At the PET-MAD-S 1.6 (machine-learned potential) level, InBPAs [#160] shows a cell volume V (hexagonal axes) of 225.1 Å³ and a number of atoms in the cell of 12.
At the PET-OMat-S (machine-learned potential) level, PbGe7 [#25] shows a cell volume V of 209.2 Å³ and a number of formula units Z of 1.
According to HSE06, Sm2Ti2O7 [Fd-3m] has a cell volume V (88 atoms) of 1063 Å³.
At the HSE06 level, ZnIrF6 [R-3] shows a cell volume V (hexagonal axes) of 318.0 Å³ and a number of formula units Z of 3.
According to SOGGA, Zr2NbN3 [#71] has a cell volume V (Z = 2) of 135.2 Å³.
According to PET-MAD-S 1.6+D3(BJ) (machine-learned potential), silica [#140] has a cell volume V (Z = 4) of 147.2 Å³.
According to r²SCAN, ZrGe3 [#63] has a cell volume V (16 atoms) of 293.8 Å³.
According to LDA, BeAu4S6 [#166] has a cell volume V (hexagonal axes, 33 atoms) of 704.8 Å³.
At the PET-OMat-S+D3(BJ) (machine-learned potential) level, C5H5BrClN [#29] shows a cell volume V of 657.3 Å³ and a number of formula units Z of 4.
According to r²SCAN+rVV10, NbGaSi [#43] has a cell volume V of 370.1 Å³ and a number of atoms in the cell of 24.
According to r²SCAN, K3NiO3 [#11] has a cell volume V of 277.2 Å³, a number of formula units Z of 2 and a volume per atom of 19.80 Å³.
According to r²SCAN+U+rVV10, Mn7As10O18Cl8 [#2] has a cell volume V (43 atoms) of 736.2 Å³.
According to PBEsol, Pt2Pd2Cd [#71] has a cell volume V of 154.4 Å³ and a number of atoms in the cell of 10.
At the PBE0 level, RbInS2 [#15] shows a cell volume V of 1944 Å³ and a number of atoms in the cell of 64.
According to r²SCAN, CaF2 [Pnma] has a cell volume V of 147.2 Å³ and a number of formula units Z of 4.
At the LDA level, rhenium(VII) oxide [#19] shows a cell volume V (Z = 8) of 943.9 Å³.
At the PBE level, La2Zn6Ge3 [#189] shows a cell volume V of 215.7 Å³ and a number of atoms in the cell of 11.
According to r²SCAN, LiCe4S5 [#87] has a cell volume V of 476.8 Å³ and a number of atoms in the cell of 20.
According to r²SCAN+rVV10, Sb8Se3 [#166] has a cell volume V (hexagonal axes, Z = 3) of 966.9 Å³.
At the HSE06 level, Ga2SSeTe [#8] shows a cell volume V of 268.6 Å³ and a number of formula units Z of 2.
At the r²SCAN level, Ti2GeC MAX phase [#194] shows a cell volume V of 106.4 Å³ and a number of formula units Z of 2.
According to optB86b-vdW, BaPt2BAs [I4mm] has a cell volume V (10 atoms) of 198.6 Å³.
According to HSE06, WMoTeSe3 [#31] has a cell volume V (12 atoms) of 289.8 Å³ and a volume per atom of 24.15 Å³.
At the PBEsol level, HfZn [#129] shows a cell volume V of 70.16 Å³ and a number of atoms in the cell of 4.